Calculated properties

With r2SCAN, we obtain for ScMg$_{6}$S$_{8}$ (Fm$\bar{3}$m, cubic) an E above hull of 91 meV/atom, a cohesive energy per atom of 4.15 eV per atom, a density of states at the Fermi level of 0.43 per eV per atom, an unenhanced Sommerfeld coefficient γ of 15.3 mJ/(mol K²) and a D$_{calc}$ of 2.64 g/cm3.

Calculations on Ag6CrF12 (R-3) with r2SCAN yield an E above hull of 0.0 meV/atom, a cohesive energy per atom of 3.32 eV per atom, a density of states at the Fermi level of 0.28 per eV per atom, an unenhanced Sommerfeld coefficient γ of 12.5 mJ/(mol K²) and a D$_{calc}$ of 5.65 g/cm3.

Calculations on U$_{3}$K$_{3}$GeS$_{8}$ (R$\bar{3}$m, rhombohedral) with r2SCAN+rVV10 yield an E above hull of 57 meV/atom, a cohesive energy per atom of 4.85 eV per atom, a density of states at the Fermi level of 0.24 per eV per atom, an unenhanced Sommerfeld coefficient γ of 8.5 mJ/(mol K²), a D$_{calc}$ of 4.69 g/cm3 and a formation enthalpy with spin-orbit coupling of -1.553 eV per atom.

With r2SCAN, we obtain for NiCo$_{9}$W$_{2}$ (P4/mmm, tetragonal) an E above hull of 140 meV/atom, a cohesive energy per atom of 5.13 eV per atom, a density of states at the Fermi level of 0.74 per eV per atom, an unenhanced Sommerfeld coefficient γ of 20.9 mJ/(mol K²), a D$_{calc}$ of 11.86 g/cm3 and a formation enthalpy with spin-orbit coupling of 0.135 eV per atom.

Calculations on Zn$_{2}$AuPd$_{9}$ (P4/mmm, tetragonal) with r2SCAN yield an E above hull of 18 meV/atom, a cohesive energy per atom of 3.85 eV per atom, a density of states at the Fermi level of 0.93 per eV per atom, an unenhanced Sommerfeld coefficient γ of 26.2 mJ/(mol K²), a D$_{calc}$ of 11.99 g/cm3 and a formation enthalpy with spin-orbit coupling of -0.245 eV per atom.

Calculations on ZnSc$_{2}$Si$_{2}$ (C2/m, monoclinic) with r2SCAN yield an E above hull of 40 meV/atom, a cohesive energy per atom of 4.44 eV per atom, a density of states at the Fermi level of 0.50 per eV per atom, an unenhanced Sommerfeld coefficient γ of 5.85 mJ/(mol K²) and a D$_{calc}$ of 4.10 g/cm3.

Calculations on Al$_{3}$Pd$_{4}$La$_{2}$Ca (P$\bar{4}$m2, tetragonal) with r2SCAN yield an E above hull of 77 meV/atom, a cohesive energy per atom of 4.49 eV per atom, a density of states at the Fermi level of 0.73 per eV per atom, an unenhanced Sommerfeld coefficient γ of 17.2 mJ/(mol K²) and a D$_{calc}$ of 6.44 g/cm3.

With r2SCAN+rVV10, we obtain for ordered Ba$_{2}$In$_{0.5}$Ga$_{0.5}$ (P4/mmm, tetragonal) an E above hull of 45 meV/atom, a cohesive energy per atom of 2.79 eV per atom, a density of states at the Fermi level of 0.60 per eV per atom, an unenhanced Sommerfeld coefficient γ of 4.23 mJ/(mol K²) and a D$_{calc}$ of 4.52 g/cm3.

With r2SCAN, we obtain for RhZr$_{2}$Y (P4mm, tetragonal) an E above hull of 122 meV/atom, a cohesive energy per atom of 5.61 eV per atom, a density of states at the Fermi level of 0.90 per eV per atom, an unenhanced Sommerfeld coefficient γ of 8.52 mJ/(mol K²) and a D$_{calc}$ of 6.99 g/cm3.

Calculations on Zn$_{6}$Au$_{12}$Ge (R$\bar{3}$, rhombohedral) with r2SCAN yield an E above hull of 61 meV/atom, a cohesive energy per atom of 2.94 eV per atom, a density of states at the Fermi level of 0.26 per eV per atom, an unenhanced Sommerfeld coefficient γ of 11.8 mJ/(mol K²), a D$_{calc}$ of 14.96 g/cm3 and a formation enthalpy with spin-orbit coupling of -0.113 eV per atom.

Calculations on InAu$_{3}$Ca$_{2}$Ge$_{4}$ (P$\bar{4}$m2, tetragonal) with r2SCAN yield an E above hull of 96 meV/atom, a cohesive energy per atom of 3.67 eV per atom, a density of states at the Fermi level of 0.23 per eV per atom, an unenhanced Sommerfeld coefficient γ of 5.5 mJ/(mol K²), a D$_{calc}$ of 8.47 g/cm3 and a formation enthalpy with spin-orbit coupling of -0.447 eV per atom.

Calculations on AuPt$_{4}$Nb$_{5}$ (P4/mmm, tetragonal) with r2SCAN yield an E above hull of 11 meV/atom, a cohesive energy per atom of 6.42 eV per atom, a density of states at the Fermi level of 0.58 per eV per atom, an unenhanced Sommerfeld coefficient γ of 13.6 mJ/(mol K²), a D$_{calc}$ of 14.61 g/cm3 and a formation enthalpy with spin-orbit coupling of -0.597 eV per atom.

Calculations on GaPtTm (Pnma, orthorhombic) with r2SCAN (remark: 4f levels left out) yield an E above hull of 0.0 meV/atom, a density of states at the Fermi level of 0.45 per eV per atom, an unenhanced Sommerfeld coefficient γ of 3.18 mJ/(mol K²), a D$_{calc}$ of 12.81 g/cm3 and a formation enthalpy with spin-orbit coupling of -1.222 eV per atom.

With r2SCAN, we obtain for Nb8Ni2PdSb4 (I-42m) an E above hull of 33 meV/atom, a cohesive energy per atom of 5.34 eV per atom, a density of states at the Fermi level of 0.69 per eV per atom, an unenhanced Sommerfeld coefficient γ of 24.4 mJ/(mol K²), a D$_{calc}$ of 8.89 g/cm3 and a formation enthalpy with spin-orbit coupling of -0.338 eV per atom.

Calculations on Fe$_{4}$ScY (F$\bar{4}$3m, cubic) with r2SCAN yield an E above hull of 44 meV/atom, a cohesive energy per atom of 4.51 eV per atom, a density of states at the Fermi level of 1.05 per eV per atom, an unenhanced Sommerfeld coefficient γ of 14.76 mJ/(mol K²) and a D$_{calc}$ of 6.33 g/cm3.

Calculations on Hf2PdAu3 (P4mm) with r2SCAN yield an E above hull of 0.0 meV/atom, a cohesive energy per atom of 5.24 eV per atom, a density of states at the Fermi level of 0.23 per eV per atom, an unenhanced Sommerfeld coefficient γ of 3.24 mJ/(mol K²), a D$_{calc}$ of 16.28 g/cm3 and a formation enthalpy with spin-orbit coupling of -0.755 eV per atom.

With r2SCAN, we obtain for Zr$_{6}$MgTe$_{2}$ (P$\bar{6}$2m, hexagonal) an E above hull of 87 meV/atom, a cohesive energy per atom of 4.91 eV per atom, a density of states at the Fermi level of 0.41 per eV per atom, an unenhanced Sommerfeld coefficient γ of 8.64 mJ/(mol K²), a D$_{calc}$ of 6.75 g/cm3 and a formation enthalpy with spin-orbit coupling of -0.422 eV per atom.

With r2SCAN, we obtain for Ag$_{2}$RhY$_{3}$ (P$\bar{3}$m1, trigonal) an E above hull of 13 meV/atom, a cohesive energy per atom of 4.42 eV per atom, a density of states at the Fermi level of 0.70 per eV per atom, an unenhanced Sommerfeld coefficient γ of 9.90 mJ/(mol K²) and a D$_{calc}$ of 7.24 g/cm3.

Calculations on MnCr$_{3}$Ti$_{2}$ (R$\bar{3}$m, rhombohedral) with r2SCAN yield an E above hull of 86 meV/atom, a cohesive energy per atom of 3.80 eV per atom, a density of states at the Fermi level of 0.43 per eV per atom, an unenhanced Sommerfeld coefficient γ of 6.06 mJ/(mol K²) and a D$_{calc}$ of 6.46 g/cm3.

Calculations on Sn$_{3}$NiSr$_{3}$ (C2/m, monoclinic) with r2SCAN yield an E above hull of 66 meV/atom, a cohesive energy per atom of 3.45 eV per atom, a density of states at the Fermi level of 0.46 per eV per atom, an unenhanced Sommerfeld coefficient γ of 7.63 mJ/(mol K²), a D$_{calc}$ of 5.38 g/cm3 and a formation enthalpy with spin-orbit coupling of -0.617 eV per atom.

Calculations on La2Rh2Pd4B (P4/mmm) with r2SCAN yield an E above hull of 0.0 meV/atom, a cohesive energy per atom of 5.40 eV per atom, a density of states at the Fermi level of 0.19 per eV per atom, an unenhanced Sommerfeld coefficient γ of 4.14 mJ/(mol K²) and a D$_{calc}$ of 10.03 g/cm3.

Calculations on HgCu$_{2}$GeTe$_{3}$S (Cm, monoclinic) with r2SCAN+rVV10 yield an E above hull of 36 meV/atom, a cohesive energy per atom of 3.12 eV per atom, a density of states at the Fermi level of 0.016 per eV per atom, an unenhanced Sommerfeld coefficient γ of 0.32 mJ/(mol K²), a D$_{calc}$ of 6.54 g/cm3 and a formation enthalpy with spin-orbit coupling of -0.167 eV per atom.

Calculations on AlV$_{2}$Ti (F$\bar{4}$3m, cubic) with r2SCAN yield an E above hull of 35 meV/atom, a cohesive energy per atom of 4.65 eV per atom, a density of states at the Fermi level of 0.83 per eV per atom, an unenhanced Sommerfeld coefficient γ of 7.80 mJ/(mol K²) and a D$_{calc}$ of 4.83 g/cm3.

With r2SCAN, we obtain for Sc2SbO (Pmmn) an E above hull of 45 meV/atom, a cohesive energy per atom of 5.53 eV per atom, a density of states at the Fermi level of 0.40 per eV per atom, an unenhanced Sommerfeld coefficient γ of 3.80 mJ/(mol K²), a D$_{calc}$ of 5.24 g/cm3 and a formation enthalpy with spin-orbit coupling of -2.167 eV per atom.

With r2SCAN, we obtain for Sn$_{2}$Mg$_{2}$La (I4/mmm, tetragonal) an E above hull of 35 meV/atom, a cohesive energy per atom of 3.32 eV per atom, a density of states at the Fermi level of 0.47 per eV per atom, an unenhanced Sommerfeld coefficient γ of 5.55 mJ/(mol K²), a D$_{calc}$ of 5.27 g/cm3 and a formation enthalpy with spin-orbit coupling of -0.545 eV per atom.

Calculations on Ir2ZnGa (P4/mmm) with r2SCAN yield an E above hull of 13 meV/atom, a cohesive energy per atom of 5.03 eV per atom, a density of states at the Fermi level of 0.22 per eV per atom, an unenhanced Sommerfeld coefficient γ of 2.08 mJ/(mol K²), a D$_{calc}$ of 15.83 g/cm3 and a formation enthalpy with spin-orbit coupling of -0.365 eV per atom.

With r2SCAN, we obtain for Mn$_{8}$N (I4/mmm, tetragonal) an E above hull of 14 meV/atom, a cohesive energy per atom of 3.56 eV per atom, a density of states at the Fermi level of 0.61 per eV per atom, an unenhanced Sommerfeld coefficient γ of 12.96 mJ/(mol K²) and a D$_{calc}$ of 6.15 g/cm3.

With r2SCAN, we obtain for Ag$_{2}$Ca$_{3}$Ge$_{4}$ (C2/m, monoclinic) an E above hull of 39 meV/atom, a cohesive energy per atom of 3.56 eV per atom, a density of states at the Fermi level of 0.46 per eV per atom, an unenhanced Sommerfeld coefficient γ of 9.90 mJ/(mol K²) and a D$_{calc}$ of 5.09 g/cm3.

With r2SCAN+rVV10, we obtain for InAg$_{2}$SiTe$_{4}$ (Fmm2, orthorhombic) an E above hull of 106 meV/atom, a cohesive energy per atom of 3.09 eV per atom, a density of states at the Fermi level of 0.19 per eV per atom, an unenhanced Sommerfeld coefficient γ of 3.52 mJ/(mol K²), a D$_{calc}$ of 5.73 g/cm3 and a formation enthalpy with spin-orbit coupling of -0.103 eV per atom.

Calculations on ZnAg$_{5}$Ca$_{6}$ (Cmmm, orthorhombic) with r2SCAN yield an E above hull of 36 meV/atom, a cohesive energy per atom of 2.62 eV per atom, a density of states at the Fermi level of 0.78 per eV per atom, an unenhanced Sommerfeld coefficient γ of 22.1 mJ/(mol K²) and a D$_{calc}$ of 4.69 g/cm3.

Calculations on Al$_{6}$PdGe$_{2}$ (P$\bar{6}$2m, hexagonal) with r2SCAN yield an E above hull of 96 meV/atom, a cohesive energy per atom of 3.84 eV per atom, a density of states at the Fermi level of 0.35 per eV per atom, an unenhanced Sommerfeld coefficient γ of 7.38 mJ/(mol K²) and a D$_{calc}$ of 4.57 g/cm3.

With r2SCAN, we obtain for PdCa$_{2}$Ba (Cmcm, orthorhombic) an E above hull of 39 meV/atom, a cohesive energy per atom of 2.95 eV per atom, a density of states at the Fermi level of 0.49 per eV per atom, an unenhanced Sommerfeld coefficient γ of 4.64 mJ/(mol K²) and a D$_{calc}$ of 3.71 g/cm3.